- Al₂SiTe [I-42d, no. 122], Zn-on-Al substitution: a hydrogen-like model (on r2SCAN's band mass) (remark: a hydrogen-like estimate) defect's acceptor level, above the valence-band top 0.04 eV, defect's deepest level, from the nearer band edge 0.04 eV
- Ag₂Ga₂SeS₃ [C2, no. 5], Zn-on-Ga substitution: r2SCAN, against HSE06's band edges defect's acceptor level, above the valence-band top 0.11 eV, defect's deepest level, from the nearer band edge 0.11 eV
- Ac₂MgO₄ [I4/mmm, no. 139], Sr-on-Ac substitution: r2SCAN, against HSE06's band edges defect's acceptor level, above the valence-band top 0.52 eV, defect's deepest level, from the nearer band edge 0.52 eV